Calculated properties

Sn2NiSrSi (I4mm, tetragonal) by GGA-PBEsol → unit cell volume (Z = 2) 214.2 Å³, volume per atom 21.42 Å³
NiAs-type titanium monoarsenide (P63/mmc, hexagonal) by MACE-MPA-0 (machine-learned potential) → unit cell volume (Z = 2) 72.34 Å³
LaNi4Ge (Cmmm) by MACE-MPA-0 (machine-learned potential) → unit cell volume 178.3 Å³, number of formula units Z 2
BiAl3Te6 (P1) by r²SCAN+rVV10 → unit cell volume 2627 Å³, number of formula units Z 8
AlN (P-6m2) by optB88-vdW → unit cell volume 48.78 Å³, number of atoms in the cell 4, volume per atom 12.20 Å³
L12 Pd3Sc (Pm-3m, cubic) by r2SCAN meta-GGA → unit cell volume (4 atoms) 63.09 Å³
Ag3Sb (Cmcm) by r2SCAN meta-GGA → unit cell volume (Z = 4) 319.4 Å³, volume per atom 19.96 Å³
TaTiGe (P-62m) by r2SCAN meta-GGA → unit cell volume (Z = 3) 146.3 Å³